Simulation summary

[r2SCAN+rVV10] Co1 Ti2 Zn1(110) surface [P4/mmm, #123], 8.5 Å thin film: density of states within about 0.2 eV of the Fermi level = 0.731 states/eV per atom, spin polarisation near the Fermi level = 26.45 %, largest spin moment on one atom = 1.540 μB
[HSE06] F6 Ge1 Pb1 [R-3, #148]: theoretical band gap = 6.8 eV
[HSE06 + spin-orbit coupling] Cu3 K1 Se2 [C2/m, #12]: undoped Seebeck coefficient (600 K) = -337 μV/K, undoped Seebeck coefficient (900 K) = -241 μV/K
[r2SCAN+rVV10] 1L-WTe2/1L-MoSe2: binding energy = 17.48 meV/Å², spacing = 3.691 Å, interface dipole = -0.099 eV
[r2SCAN] Au1 Co2 Sc4 [R-3m, #166]: resistivity times mean free path along worst axis = 25.3 ×10⁻¹⁶ Ω m²
[r2SCAN] In2 La2 Pd3 Pt1 [P3m1, #156]: width of hyperbolic range = 0.00 eV, mean interband ε2 from 800 to 2500 nm = 31
[r2SCAN+rVV10 with HSE06 band edges] Fm-3m LuS(100) on Pmc21 AlGaN2(100) [wurtzite (11-20)] (remark: this method failed a lab check: a barrier's change between two metals on one substrate): electron barrier = 0.53 eV, hole barrier = 3.86 eV
[r2SCAN] Al1 Au3 Ba2 Zn4 [P-4m2, #115]: nearest neighbours (Au–Zn) = 2.65 Å, nearest neighbours (Zn–Al) = 2.65 Å, nearest neighbours (Ba–Au) = 3.47 Å
[r2SCAN with HSE06 band edges] Mg1 P4 [P21/c, #14], S substituting for P, 4e Wyckoff site, (x, y, z) = (0.25, 0.21, 0.75): emission width at 300 K (hole capture at charge 0) = 0.42 eV
[r2SCAN] MnTi4S8 [C2/m]: elastic constant (C44) = 59.0 GPa, elastic constant (C55) = 27.9 GPa, elastic constant (C66) = 29.2 GPa, elastic constant (C15) = 0.1 GPa, elastic constant (C25) = -5.4 GPa, elastic constant (C35) = 3.9 GPa
[r2SCAN+rVV10] BiBrTe on GeH: binding energy = 8.04 meV/Å², spacing = 2.83 Å, interface dipole = -0.0151 eV
[r2SCAN+rVV10] Ba2SeS [Pmmn], at 300 K: frequency below which heat is carried in 100 nm grains (50%) = 57 cm-1, frequency below which heat is carried in 100 nm grains (90%) = 100 cm-1
[r2SCAN+rVV10] Ag2Ga2Te3Se [C2], (101) surface: surface energy = 0.4 J/m²
[r2SCAN+rVV10] Pt(001) in contact with Y2SiO5(001) (remark: this method failed a lab check: a work of adhesion's change between two substrates): work of separation = 1.21 J/m², work of adhesion (at most twice the metal's surface energy) = 1.21 J/m², contact angle = 121 degrees
[r2SCAN] Y2MgCo5Ni4 [R3m]: density = 7.30 g/cm³, energy above competing phases = 26 meV/atom, cohesive energy = 4.54 eV/atom, states at Fermi level = 0.86 per eV per atom
[r2SCAN] Sm2MgIrO6 [P21/c] (remark: 4f levels left out): theoretical least direct gap = 0.32 eV, theoretical band gap with spin-orbit coupling = 0.38 eV